Computed values

AcSnSe₃ (P2₁/c) by r²SCAN+rVV10 => unit-cell volume (Z = 4) 602.0 Å³, volume per atom 30.10 Å³
Sn2GeTe4 (C2/m) by PET-OMAD-S (machine-learned potential) => volume of the conventional unit cell 416.4 Å³, number of formula units Z 2